Calculated properties

Crystal	Space group	Functional	Result
SrMgCo2Ge2	P-3m1	r2SCAN with spin–orbit coupling	orbital moment per Co atom (M ∥ a) 0.072 μB
GaCrF6	R-3	r2SCAN with spin–orbit coupling	orbital moment μ_L of Cr for spins parallel to the c axis -0.028 μB; orbital moment per Cr atom (M ∥ a) -0.028 μB